Calculations on Sb on La's site in amorphous La2O3 with HSE06 (remark: this method missed its lab check; a learned potential made the glass) yield a standard deviation over sites of the vertical charge transition level above the VBM, charge +1 to +2 of 0.63 eV, a standard deviation over sites of the vertical charge transition level above the VBM, charge +1 to 0 of 0.43 eV, a standard deviation over sites of the vertical charge transition level above the VBM, charge 0 to +1 of 0.24 eV and a standard deviation over sites of the vertical charge transition level above the VBM, charge -1 to 0 of 0.69 eV.

With r2SCAN+rVV10, we obtain for the Fddd Sc2Te3(001)/Ia-3 Pr2O3(110) interface a work of separation of 1.12 J/m², a shortest interatomic distance across the interface of 1.92 Å and an interfacial dipole energy of 2.15 eV.